| Crystal | Space group | System | Functional | Volume per atom [Å³/atom] |
|---|---|---|---|---|
| H3InNF3 | Aem2 | - | PBEsol+D3(BJ) | 10.3 |
| SnGe5Se5Te | P3m1 | at 1 GPa | LDA+SOC | 22.4 |
| CaIn2Bi | I-4m2 | - | r2SCAN+rVV10 | 27.5 |
| Ba2ReH7 | Cm | - | HSE06 hybrid DFT | 14.4 |
| Sc8Ti10N21 | C2/m | - | r2SCAN meta-GGA | 10.9 |
| Zr2AlN | R-3m | - | DFT (PBEsol) | 16.1 |
| LaMg4Ni | Pmma | - | r2SCAN meta-GGA | 22.8 |
| AgReCl6 | R-3 | - | r2SCAN meta-GGA | 23.6 |